Simulation summary

monoclinic Ag2TeS3 [Cc] by r2SCAN meta-GGA (remark: signs depend on the cell's orientation) => Pockels coefficient r33 7.79 pm/V, Pockels coefficient r21 -3.38 pm/V, Pockels coefficient r62 -2.90 pm/V, Pockels coefficient r53 -2.71 pm/V, Pockels coefficient r31 -2.61 pm/V, Pockels coefficient r11 1.60 pm/V
cubic TiSiO4 (titanium orthosilicate) [F-43m] by r2SCAN meta-GGA (remark: signs depend on the cell's orientation) => Pockels coefficient r41 -4.63 pm/V